| Crystal | Symmetry | Case | Theory | Remark | Result |
|---|---|---|---|---|---|
| Cu2ZnSnSe4 | I-42m | Cu vacancy, in the growth that favours it most | r2SCAN with HSE06 band edges | - | formation energy with Fermi level at valence band top (charge 0) 0.68 eV; formation energy with Fermi level at valence band top (charge -1) 0.73 eV |
| Cs₃IO₅ | Cmcm, no. 63 | oxygen-site sulfur, 8g site (0.19, 0.75, 0.25), chemical potentials set by the decomposition products | r2SCAN with HSE06 band edges | further charges may be stable | formation energy with Fermi level at valence band top (charge +1) 7.00 eV; formation energy with Fermi level at valence band top (charge 0) 8.66 eV |
| RbKS | Pnma, no. 62 | potassium-site barium, under the most favorable growth conditions for the defect | r2SCAN+rVV10 with HSE06 band edges | - | formation energy with Fermi level at valence band top (charge +1) -1.98 eV; formation energy with Fermi level at valence band top (charge 0) 1.35 eV |
| CuCdGaS₃ | Cm, no. 8 | copper-site magnesium, under the most favorable growth conditions for the defect | r2SCAN with HSE06 band edges | - | formation energy with Fermi level at valence band top (charge +1) -0.58 eV; formation energy with Fermi level at valence band top (charge 0) 0.82 eV |
| Al₂BiSb | I4̄2d, no. 122 | aluminum-site terbium, under the most favorable growth conditions for the defect | r2SCAN+rVV10 with HSE06 band edges | - | formation energy with Fermi level at valence band top (charge 0) 1.91 eV; formation energy with Fermi level at valence band top (charge -1) 3.30 eV; formation energy with Fermi level at valence band top (charge -2) 4.88 eV |
| Bi2Se3 | C2/m | F on Se's site, site 4i at 0.43 0 0.14, in the growth that favours it most | r2SCAN+rVV10 with HSE06 band edges | - | formation energy with Fermi level at valence band top (charge +1) -0.01 eV; formation energy with Fermi level at valence band top (charge 0) 0.83 eV |
| Mg₃SeS₂ | Immm, no. 71 | selenium-site fluorine, under the most favorable growth conditions for the defect | r2SCAN with HSE06 band edges | further charges may be stable | formation energy with Fermi level at valence band top (charge +1) -1.25 eV |
| InAsSe₃ | Cmc2₁, no. 36 | selenium monovacancy, 4a site, fractional coordinates 0, 0.08, 0.34, growth limit where the defect forms most readily | r2SCAN+rVV10 with HSE06 band edges | further charges may be stable | formation energy with Fermi level at valence band top (charge +2) 0.08 eV; formation energy with Fermi level at valence band top (charge +1) 1.26 eV; formation energy with Fermi level at valence band top (charge 0) 1.73 eV; formation energy with Fermi level at valence band top (charge -1) 2.65 eV; formation energy with Fermi level at valence band top (charge -2) 3.56 eV; formation energy with Fermi level at valence band top (charge -3) 4.92 eV |
| ordered Sc₀.₁₂₅Ga₀.₈₇₅N | Cm, no. 8 | gallium antisite on the nitrogen site, 2a site, fractional coordinates 0.69, 0, 0.0, growth limit where the defect forms most readily | r2SCAN with HSE06 band edges | further charges may be stable | formation energy with Fermi level at valence band top (charge +3) 0.37 eV; formation energy with Fermi level at valence band top (charge +1) 2.92 eV; formation energy with Fermi level at valence band top (charge 0) 4.84 eV; formation energy with Fermi level at valence band top (charge -1) 7.43 eV |
| Rb₂Pt(CN)₄ | Imma, no. 74 | nitrogen-site sulfur, 8g site (0.25, 0.53, 0.25), chemical potentials set by the decomposition products | r2SCAN with HSE06 band edges | - | formation energy with Fermi level at valence band top (charge +1) 1.50 eV; formation energy with Fermi level at valence band top (charge 0) 3.51 eV; formation energy with Fermi level at valence band top (charge -1) 7.01 eV |
| Bi4Ge3O12 | I-43d | Pm on Bi's site, in the growth that favours it most | r2SCAN with HSE06 band edges | - | formation energy with Fermi level at valence band top (charge 0) 0.31 eV |
| Zn₂GaPN₄ | I4̄, no. 82 | nitrogen monovacancy, chemical potential limit: equilibrium with host decomposition phases | r2SCAN with HSE06 band edges | further charges may be stable | formation energy with Fermi level at valence band top (charge +3) -0.74 eV; formation energy with Fermi level at valence band top (charge +2) -0.17 eV; formation energy with Fermi level at valence band top (charge +1) 0.36 eV; formation energy with Fermi level at valence band top (charge 0) 2.82 eV; formation energy with Fermi level at valence band top (charge -1) 5.91 eV; formation energy with Fermi level at valence band top (charge -2) 10.33 eV |
| ordered Cd₀.₅Zn₀.₅Te | P3m1, no. 156 | cadmium-site lithium, under the most favorable growth conditions for the defect | r2SCAN+rVV10 with HSE06 band edges | - | formation energy with Fermi level at valence band top (charge 0) 0.71 eV; formation energy with Fermi level at valence band top (charge -1) 0.79 eV |
| AsS2 | P21 | N on S's site, site 2a at 0.32 0.51 0.98, in the growth that favours it most | r2SCAN+rVV10 with HSE06 band edges | - | formation energy with Fermi level at valence band top (charge +1) 3.61 eV; formation energy with Fermi level at valence band top (charge 0) 3.21 eV; formation energy with Fermi level at valence band top (charge -1) 4.08 eV |
| MgP₂ | P4₃2₁2, no. 96 | phosphorus-site arsenic, Wyckoff site 8b, x = 0.2, y = 0.72, z = 0.44, growth conditions minimizing the defect formation energy | r2SCAN with HSE06 band edges | - | formation energy with Fermi level at valence band top (charge +2) 0.81 eV; formation energy with Fermi level at valence band top (charge 0) 0.13 eV |
| SrCaMgSbAs | Cmc2₁, no. 36 | antimony-site carbon, under the most favorable growth conditions for the defect | r2SCAN+rVV10 with HSE06 band edges | further charges may be stable | formation energy with Fermi level at valence band top (charge +3) 3.38 eV; formation energy with Fermi level at valence band top (charge +2) 3.04 eV; formation energy with Fermi level at valence band top (charge +1) 3.16 eV; formation energy with Fermi level at valence band top (charge 0) 3.20 eV; formation energy with Fermi level at valence band top (charge -1) 3.96 eV |